DFT results

Q: What does r2SCAN give for LiGe (Cmcm)?
A: The conventional cell volume is 136.2 Å³, the number of atoms in the cell is 8 and the volume per atom is 17.02 Å³.

Task: estimate the PET-OMat-S (machine-learned potential) result for Rb3TaS4 (I-43m).
Answer: conventional cell volume 547.7 Å³ and number of atoms in the cell 16

Q: What does r2SCAN give for Zr₂Si (dizirconium silicide) (No. 62)?
A: The conventional cell volume is 238.3 Å³, the number of atoms in the cell is 12 and the volume per atom is 19.86 Å³.

Task: estimate the PET-MAD-S 1.6 (machine-learned potential) result for LiGe₂P₃ (No. 9).
Answer: conventional cell volume 489.1 Å³, number of atoms in the cell 24 and volume per atom 20.38 Å³

Task: estimate the PBEsol result for Pt2AuZn (P4/mmm).
Answer: conventional cell volume 60.24 Å³ and number of formula units Z 1

Q: What does r2SCAN give for La₂Rh₄P₃ (No. 119)?
A: The conventional cell volume is 322.7 Å³ and the number of formula units Z is 2.

Q: What does PBE give for BaAu₄Bi₂ (No. 166)?
A: The conventional cell volume (hexagonal axes, 21 atoms) is 589.8 Å³ and the volume per atom is 28.08 Å³.

Q: What does r2SCAN give for SrCo₂Ga₂ (No. 70)?
A: The conventional cell volume is 726.8 Å³ and the number of atoms in the cell is 40.

Task: estimate the HSE06 result for Mn7Ru (Im-3m) (remark: doubtful).
Answer: conventional cell volume (16 atoms) 264.7 Å³ and volume per atom 16.54 Å³

Q: What does PET-OMat-S (machine-learned potential) give for ferroelectric lithium niobate (No. 161)?
A: The conventional cell volume (hexagonal axes, 30 atoms) is 331.6 Å³.

Q: What does PBEsol give for Mg₂CdZn₃Te₆ (No. 156)?
A: The conventional cell volume is 368.8 Å³ and the number of atoms in the cell is 12.

Q: What does PBEsol give for NaScSi2O6 (C2/c)?
A: The conventional cell volume (40 atoms) is 457.2 Å³.

Task: estimate the r2SCAN+rVV10 result for C₁₈H₃₈Cl₄CrO₄Zn₂ (No. 2).
Answer: conventional cell volume 615.7 Å³ and number of atoms in the cell 67

Q: What does r2SCAN+U give for 8H hexagonal perovskite Ba₂CrTaO₆?
A: The conventional cell volume is 539.6 Å³ and the number of atoms in the cell is 40.

Task: estimate the PBE+D3(BJ) result for YBr₃ (yttrium bromide) (No. 12).
Answer: conventional cell volume 550.3 Å³, number of formula units Z 4 and volume per atom 34.39 Å³

Task: estimate the r2SCAN result for SrTiPt₂Ga (No. 119).
Answer: conventional cell volume 201.1 Å³ and number of atoms in the cell 10

Q: What does MACE-MPA-0 (machine-learned potential) give for Mg₃Cd₃SeS₅ (No. 157)?
A: The conventional cell volume is 304.3 Å³ and the number of formula units Z is 1.

Q: What does MACE-MPA-0 (machine-learned potential) give for NbCrCSi (No. 123)?
A: The conventional cell volume is 49.84 Å³, the number of atoms in the cell is 4 and the volume per atom is 12.46 Å³.

Q: What does r2SCAN give for Ba₂Pt₂Zn (No. 71)?
A: The conventional cell volume is 260.3 Å³ and the number of atoms in the cell is 10.

Task: estimate the LDA result for Mn₃Pt (No. 194).
Answer: conventional cell volume 89.80 Å³ and number of atoms in the cell 8

Q: What does WC give for Sr₂LaTaO₆ (No. 25)?
A: The conventional cell volume is 169.4 Å³ and the number of formula units Z is 1.

Task: estimate the PBEsol result for Al₂Ga₂NAs₃ (No. 156).
Answer: conventional cell volume (8 atoms) 158.2 Å³

Q: What does PBE give for Na2Li2BaSr3H12 (P-4m2)?
A: The conventional cell volume is 256.5 Å³, the number of atoms in the cell is 20 and the volume per atom is 12.83 Å³.

Q: What does r2SCAN give for Na₈Fe₃S₈ (No. 5)?
A: The conventional cell volume (Z = 2) is 812.4 Å³.

Task: estimate the r2SCAN result for Ca₂Au₂Ga₃ (No. 12).
Answer: conventional cell volume 287.6 Å³ and number of formula units Z 2

Task: estimate the LDA result for Ti₄Al₃ (No. 191).
Answer: conventional cell volume 108.3 Å³ and number of formula units Z 1

Q: What does PBEsol give for MnFeGe (No. 194)?
A: The conventional cell volume (Z = 2) is 70.74 Å³.

Task: estimate the r2SCAN result for Hf2CuSb3 (P-4m2).
Answer: conventional cell volume 130.0 Å³ and number of formula units Z 1

Task: estimate the PET-OMat-S (machine-learned potential) result for NaRuFeP₂ (No. 5).
Answer: conventional cell volume 441.9 Å³ and number of formula units Z 6

Task: estimate the r2SCAN result for Mg₅ZrTa₃ (No. 44).
Answer: conventional cell volume 369.5 Å³ and number of formula units Z 2

Task: estimate the r2SCAN+U result for Ra₂MnSi₂O₇ (No. 113).
Answer: conventional cell volume 394.1 Å³ and number of atoms in the cell 24

Q: What does PET-MAD-S 1.6 (machine-learned potential) give for LiCu3TiTe4 (P-43m)?
A: The conventional cell volume (Z = 1) is 226.2 Å³.